{"compound": "SrGaSiH", "space_group": "P3m1, trigonal", "method": "LAK", "effective mass of electrons [m_0]": 0.29}
{"compound": "GaBP2", "space_group": "P-4m2", "method": "PBE", "effective mass of electrons [m_0]": 0.26}
{"compound": "ordered In0.5Sc0.5N", "space_group": "R3m, rhombohedral", "method": "optB86b-vdW", "effective mass of electrons [m_0]": 0.21}
{"compound": "B1 MgSe", "system": "+3% uniaxial strain along [110], other dimensions held", "method": "PBEsol", "effective mass of electrons [m_0]": 0.29}
{"compound": "In3BP4", "space_group": "P-43m, cubic", "method": "PBEsol", "effective mass of electrons [m_0]": 0.27}
{"compound": "Li2CaPbO4", "space_group": "I-42m, tetragonal", "method": "PBE", "effective mass of electrons [m_0]": 0.57}
{"compound": "zinc-blende BeTe", "method": "r2SCAN", "effective mass of electrons [m_0]": 0.36}
{"compound": "MgZnTe2", "space_group": "P-4m2", "system": "+1% biaxial strain in the (001) plane", "method": "PBE+D3", "effective mass of electrons [m_0]": 0.12}
{"compound": "RhAsTe", "space_group": "P2_13, cubic", "method": "r2SCAN+rVV10", "effective mass of electrons [m_0]": 1.42}
{"compound": "Pb4S2SeTe", "space_group": "Pm", "method": "rev-vdW-DF2", "remark": "doubtful", "effective mass of electrons [m_0]": 0.79}
{"compound": "Be3ZnSTeSe2", "space_group": "Cm, monoclinic", "method": "PBEsol+D3(BJ)+U", "effective mass of electrons [m_0]": 0.32}
{"compound": "3C-SiC", "space_group": "F-43m", "observed": "electron mass = 0.32 m_e (3C, conductivity)", "method": "r2SCAN", "effective mass of electrons [m_0]": 0.29}
{"compound": "beta-quartz SiO2", "observed": "SiO2 (amorphous): electron mass = 0.5 m_e (film, tunnelling effective mass, thermally grown thin oxide, Fowler-Nordheim tunnelling)", "method": "PBE", "effective mass of electrons [m_0]": 0.52}
{"compound": "Cd3S2Se", "space_group": "I-4m2", "method": "mBJ", "effective mass of electrons [m_0]": 0.22}
{"compound": "K2CdCl4", "space_group": "I4/mmm", "method": "PBEsol", "effective mass of electrons [m_0]": 0.49}
{"compound": "zinc-blende BAs", "system": "+2% biaxial strain in the (001) plane", "method": "PBE+D4", "effective mass of electrons [m_0]": 0.30}